DFT results

r²SCAN+rVV10 predicts that Hf6PtC4 in Cmcm (remark: without scattering by electrons; metallic, and in good metals electrons carry most of the heat; the lattice part leaves out scattering by electrons, so may be too high) has a lattice thermal conductivity along a at 300 K by the Boltzmann equation in r2SCAN of 22.10 W/(m K), a lattice thermal conductivity along b at 300 K by the Boltzmann equation in r2SCAN of 13.50 W/(m K), a lattice thermal conductivity along c at 300 K by the Boltzmann equation in r2SCAN of 9.04 W/(m K), a mean lattice thermal conductivity with one isotope of each element at 300 K by the Boltzmann equation in r2SCAN of 15.73 W/(m K) and a lattice thermal conductivity in its best direction at 300 K by the Boltzmann equation in r2SCAN of 22.10 W/(m K). r²SCAN+U and HSE06 predicts that CaCo(CO3)2 in R-3 has a highest polar longitudinal frequency of 1571 cm-1. r²SCAN gives Ba$_4$Rh$_2$Ag$_5$ in P2/m a permittivity at 633 nm (ε1) of 0.43 and a permittivity at 633 nm (ε2) of 14. r²SCAN+U predicts that Mn$_3$O$_2$F$_4$ in P4$_2$/mnm has an energy above hull of 30 meV/atom and a density of 4.25 g/cm³.